DFT results

Hg7Cd8AuTe8Se8 (#1); r²SCAN+rVV10; unit cell volume 999.0 Å³; number of formula units Z 1
Al2Si2O7 (#15); r²SCAN0; unit cell volume 455.4 Å³; number of atoms in the cell 44; volume per atom 10.35 Å³